Computed values

- rhombohedral Sb$_2$S$_3$ (space group R$\bar{3}$m, No. 166): HSE06 high-frequency relative permittivity 14.6, refractive index (RI) 3.82, birefringence 1.220, below-gap reflectance 0.343, electronic contribution to the polarizability 23.8 Å³ per formula unit; vs experimental value: Sb2S3 (Pnma): refractive index = 3.308 (at 1550 nm, crystalline state, ellipsometry); Sb2S3 (phase not stated): electronic permittivity = 9.5 (single crystal, along c, 90 K, far-infrared reflectivity); Sb2S3 (stibnite, Pnma): size of the birefringence = 0.37 (single crystal, at 431 nm, difference of two measured principal indices)
- monoclinic SrY$_2$Te$_4$ (space group P2/m, No. 10): r2SCAN and r2SCAN+rVV10 high-frequency relative permittivity 6.78, lattice contribution to the permittivity ε$_{latt}$ 6.67, refractive index (RI) 2.60, birefringence 0.329, below-gap reflectance 0.198, electronic contribution to the polarizability 40.0 Å³ per formula unit